Q: What does r²SCAN give for MgCo2Ga2 in P4/m?
A: The magnetic moment is 0.0 μB per atom.

Q: What does r2SCAN+U+rVV10 give for C3H4FeO5 in #7?
A: The magnetic moment is 0.0 μB per atom.

Task: estimate the GGA-PBEsol result for F6KMnV(11-20) in #149 (8.2 Å thick film).
Answer: magnetic moment 0.8 μB per atom

Q: What does r²SCAN give for GeHfMn in #189?
A: The magnetic moment is 0.9 μB per atom.

Task: estimate the optB86b-vdW result for rutile-type chromium(IV) oxide.
Answer: magnetic moment 0.7 μB per atom
When it is measured, the saturation moment per atom is 0.677 μB.

Q: What does BEEF-vdW give for Sr3V2Se7 in I4/mmm?
A: The magnetic moment is 0.2 μB per atom.

Task: estimate the HSEsol result for Be8FeGe3P16Si4 in #82 (remark: the magnetic order is undecided).
Answer: magnetic moment 0.1 μB per atom

Task: estimate the DFT-LDA result for Cr2MnSe4 in #2 (biaxially strained by -1% in the (001) plane).
Answer: magnetic moment 0.0 μB per atom

Task: estimate the r2SCAN+U result for NaRa2PuO6 in Fm-3m.
Answer: magnetic moment 0.0 μB per atom

Q: What does HSE give for K3Nb2O9Ta in #156?
A: The magnetic moment is 0.0 μB per atom.

Q: What does r2SCAN+rVV10 give for Li2GeS3 in Cc?
A: The magnetic moment is 0.0 μB per atom.

Task: estimate the MS-PBEl result for AuFe2Ni3 in #123.
Answer: magnetic moment 1.3 μB per atom

Q: What does r2SCAN+rVV10 give for erbium trichloride in #12 (remark: 4f moments left out)?
A: The magnetic moment is 0.0 μB per atom.

Q: What does r²SCAN give for GaB4As5 in I-4?
A: The magnetic moment is 0.0 μB per atom.

Q: What does r²SCAN give for Co3Mg2Sn in #166?
A: The magnetic moment is 0.8 μB per atom.

Q: What does r2SCAN+rVV10 give for I4MgPu in #10?
A: The magnetic moment is 1.0 μB per atom.